Calculations on orthorhombic Y3Mg2C (space group Cmmm) with DFT-r2SCAN yield a conventional cell volume (Z = 2) of 298.6 Å³ and a volume per atom of 24.88 Å³.

With SevenNet-l3i5 (machine-learned potential), we obtain for hexagonal-diamond Ge (space group P6_3/mmc) a cell volume V (4 atoms) of 95.57 Å³ and a volume per atom of 23.89 Å³.

Calculations on monoclinic ScGaIn6Al2N10 (space group C2) with DFT-PBEsol yield a cell volume V of 551.8 Å³, a number of formula units Z of 2 and a volume per atom of 13.80 Å³.

Calculations on orthorhombic WMoO4 (space group Cmmm) with r2SCAN+U yield a volume of the conventional unit cell of 141.4 Å³ and a number of formula units Z of 2.

Calculations on tetragonal CuBe2BSe4 (space group I-42m) with DFT-r2SCAN yield a cell volume of 272.5 Å³ and a number of atoms in the cell of 16.

With MACE-MPA-0+D3(BJ) (machine-learned potential), we obtain for TaTe2H (space group R3m) a unit cell volume (hexagonal axes, 12 atoms) of 234.1 Å³.

Calculations on PbZrF6 (space group Pmma) with r2SCAN+rVV10 yield a volume of the conventional unit cell (Z = 2) of 201.4 Å³.

Calculations on Sc4AuAg2Cd (space group R-3m) with SevenNet-0 (machine-learned potential) yield a conventional cell volume (hexagonal axes) of 498.4 Å³, a number of formula units Z of 3 and a volume per atom of 20.77 Å³.